{"compound": "KY₂Bi₂₀Cu₁₂O₂₄Se₁₀", "space_group": "P4mm", "method": "r2SCAN+rVV10", "total spin moment [μB/formula unit]": 0.00}
{"compound": "MgSn₂F₆", "space_group": "Pnnm", "method": "r²SCAN", "total spin moment [μB/formula unit]": 0.00}
{"compound": "CeEuCo₂Ge₂C", "space_group": "Cm", "method": "r²SCAN", "total spin moment [μB/formula unit]": 0.00}
{"compound": "cerium dialuminide (CeAl₂)", "space_group": "Fd3̄m", "method": "r2SCAN+rVV10", "total spin moment [μB/formula unit]": 1.06}